{"formula": "trigonal RbTlPaBr6", "sg": "P-31c, no. 163", "xc": "r2SCAN+rVV10", "magnetisation [T]": 0.032}
{"formula": "trigonal BaSrCd2Zn2", "sg": "P-3m1, no. 164", "case": "lattice parameters set to BaSrAg2Zn2 values", "xc": "HSE", "calculated band gap [eV]": 0.00}
{"formula": "LiHoSn", "sg": "P63mc", "xc": "r²SCAN", "states at Fermi level with spin-orbit coupling [per eV per atom]": 0.18}
{"formula": "tetragonal TiMo4Ge3", "sg": "I4/mmm, no. 139", "xc": "GGA-PBEsol", "volume [Å³/atom]": 14.9}
{"formula": "monoclinic VPb2I6", "sg": "C2/m, no. 12", "xc": "LDA", "lowest optical phonon at the zone centre (negative if imaginary) [cm⁻¹]": 14.46}
{"formula": "orthorhombic BaSrZr2O6", "sg": "Cmmm, no. 65", "xc": "r²SCAN", "calculated least direct gap [eV]": 3.96}
{"formula": "C16H16N4O4", "sg": "P-1", "xc": "r2SCAN+rVV10", "formation energy [eV/atom]": -0.30}
{"formula": "Sr4Pd4Si3", "sg": "C2/c", "xc": "r²SCAN", "electrons per atom (filled shells, Pd 4d)": 9.4, "band centre from the Fermi level (filled shells, Pd 4d) [eV]": -3.50, "electrons per atom (filled shells, Si 3p)": 3.4, "band centre from the Fermi level (filled shells, Si 3p) [eV]": -2.60}
{"formula": "MoS2", "sg": "P63/mmc", "case": "electrons", "xc": "r2SCAN + SOC", "Seebeck coefficient at 300 K (doping 1e+18 per cm³) [μV/K]": -613, "Seebeck coefficient at 300 K (doping 1e+19 per cm³) [μV/K]": -415, "Seebeck coefficient at 300 K (doping 1e+20 per cm³) [μV/K]": -221, "Seebeck coefficient at 300 K (doping 1e+21 per cm³) [μV/K]": -83}
{"formula": "monoclinic Ni5Rh5Ir2", "sg": "C2/m, no. 12", "case": "Mössbauer signal from 193Ir nuclei", "xc": "r²SCAN", "isomer shift against Ir metal (Ir) [mm/s]": 0.82}
{"formula": "tetragonal In2Al3P5", "sg": "I-4m2, no. 119", "case": "pressure: 2 GPa", "xc": "r²SCAN", "lowest optical phonon at the zone centre (negative if imaginary) [cm⁻¹]": 59.09}
{"formula": "rhombohedral KScO2", "sg": "R-3m, no. 166", "case": "Sc_K, in the growth environment that most promotes this defect", "xc": "r2SCAN with HSE06 band edges", "formation energy with Fermi level at valence band top (charge +2) [eV]": -4.79, "formation energy with Fermi level at valence band top (charge +1) [eV]": -0.57, "formation energy with Fermi level at valence band top (charge 0) [eV]": 3.98, "formation energy with Fermi level at valence band top (charge -1) [eV]": 8.93}
{"formula": "monoclinic Cs2Ac2PaSe6", "sg": "C2/m, no. 12", "xc": "r2SCAN+rVV10", "electrons per atom (filled shells, Cs 5p)": 6.0, "band centre from the valence band top (filled shells, Cs 5p) [eV]": -9.44, "electrons per atom (filled shells, Ac 6d)": 1.7, "electrons per atom (filled shells, Ac 5f)": 0.4, "band centre from the valence band top (filled shells, Ac 5f) [eV]": -2.57, "electrons per atom (filled shells, Pa 6d)": 2.4}
{"formula": "silicon nitride (10-10) [P31c]/hafnium disulfide (0001) [P-3m1] heterointerface", "xc": "r2SCAN+rVV10 with HSE06 band edges", "valence offset (film less substrate) [eV]": 0.82, "conduction offset (film less substrate) [eV]": 5.12}
{"formula": "TmHBrCl", "sg": "P63mc", "xc": "r2SCAN+rVV10 shifted to the HSE06 gap", "refractive index at 589 nm (across c)": 2.11, "refractive index at 589 nm (along c)": 2.01}
{"formula": "orthorhombic Cu2SnTe3", "sg": "Imm2, no. 44", "case": "-0.8% equibiaxial strain in (001)", "xc": "HSE", "volume [Å³/atom]": 28.8}
{"formula": "tetragonal In2S3", "sg": "I41/amd, no. 141", "case": "Mg_In, 8e site (0, 0.25, 0.2)", "xc": "r2SCAN with HSE06 band edges", "zero phonon line (electron capture at charge 0) [eV]": 1.33, "relaxation energy (electron capture at charge 0) [eV]": 0.79, "mean phonon energy (electron capture at charge 0) [meV]": 25, "lower bound on the Huang Rhys factor (electron capture at charge 0)": 31.0, "classical barrier to nonradiative capture (electron capture at charge 0) [eV]": 0.10, "emission peak if radiative (electron capture at charge 0) [eV]": 0.55}
{"formula": "WSeS", "sg": "P-3m1", "case": "at 300 K", "xc": "r2SCAN+rVV10", "cubic forces at classical thermal displacements percent of harmonic": 12, "four phonon percent of heat carrying phonons scattering": 4, "tunnelling percent of conductivity": 0.00}
{"formula": "monoclinic Ba2CaGa2P4", "sg": "C2/m, no. 12", "case": "negative charge carriers (e⁻)", "xc": "HSE06 + SOC", "highest power factor over relaxation time (with a coefficient of at least 100 microvolt per K, 300 K) [×10¹⁰ W/(m K² s)]": 8.0}
{"formula": "tetragonal Sr2NiO3Cl", "sg": "P4/nmm, no. 129", "xc": "HSE", "calculated gap of one spin [eV]": 2.83}
{"formula": "Ga2GeSb2Te7", "sg": "P-3m1", "xc": "r2SCAN+rVV10", "remark": "without LO-TO splitting", "highest zone-center phonon frequency [cm-1]": 185}
{"formula": "Ho on ZnSe(001)", "xc": "r2SCAN with HSE06 band edges", "remark": "this method failed a lab check: a barrier's change between two contacts on one III–V crystal; this method failed a lab check: a barrier's change between two nitrides or other such compounds on Si or Ge; 4f levels left out", "electron barrier [eV]": 0.09, "hole barrier [eV]": 2.20}
{"formula": "K2UO2S2", "sg": "C2/m", "xc": "r2SCAN shifted to the HSE06 gap", "calculated onset above band gap [eV]": 0.06, "onset of direct absorption at 10 per μm [eV]": 2.81, "direct absorption at 589 nm [per μm]": 0.00, "efficiency of an ideal solar cell 0.5 μm thick by direct absorption [%]": 8.2}
{"formula": "orthorhombic LaCu3", "sg": "Pnma, no. 62", "xc": "r²SCAN", "reflectance (450 nm) [%]": 49, "reflectance (550 nm) [%]": 59, "reflectance (633 nm) [%]": 63, "reflectance (650 nm) [%]": 63}